1. SeICl in R-3: PET-MAD-S 1.6 (machine-learned potential) volume of the conventional unit cell (hexagonal axes) 2243 Å³, number of formula units Z 18
2. InGa3N2As2 in Pm: DFT (PBE) volume of the conventional unit cell 145.2 Å³, number of formula units Z 1
3. KBeAs in P6_3/mmc: DFT (PBE) volume of the conventional unit cell (Z = 2) 138.3 Å³
4. FeSiO3 in Pbca: r2SCAN0 volume of the conventional unit cell 866.4 Å³, number of atoms in the cell 80